triclinic Mo1 Te8 W3 (P-1) / r2SCAN+D3(BJ)-ATM / density of states within about 0.4 eV of the Fermi level: 0.239 states/eV per atom
orthorhombic Ge1 Mn2 Pr1 Si1 (Cmcm) / HSE06 hybrid DFT (remark: doubtful) / density of states within about 0.4 eV of the Fermi level: 0.395 states/eV per atom / spin polarisation near the Fermi level: -26.70 % / largest spin moment on one atom: 3.521 μB
WMoSi2 (P4mm), Mn substituting for Mo, 1 in 8 / DFT (PBEsol) / density of states within about 0.4 eV of the Fermi level: 0.347 states/eV per atom
monoclinic Cd3 Hg2 Se6 Sn1 (C2), on the lattice of SnHg2Zn3Se6 / DFT (PBEsol) / density of states within about 0.4 eV of the Fermi level: 0.145 states/eV per atom